Computed values

Y<sub>3</sub>PSb<sub>2</sub> (P-3m1, No. 164) was studied in hybrid DFT (HSE06), where its elastic constant C33 equals 120.7 GPa, its elastic constant C44 equals 61.35 GPa, its Poisson's ratio (Hill average) equals 0.234, its longitudinal speed of sound in a polycrystal equals 4.922 km/s, its transverse speed of sound in a polycrystal equals 2.902 km/s and its elastic Debye temperature equals 318.6 K.